Mg6CdZnO8 (C2/m, #12) by hybrid DFT (HSE06) → calculated largest energy gap near the Fermi level 4.441 eV, calculated E_LUMO − E_HOMO 4.441 eV
HfPt3Se8, 2D form by hybrid DFT (HSE06) → calculated largest energy gap near the Fermi level 1.280 eV, calculated E_LUMO − E_HOMO 1.280 eV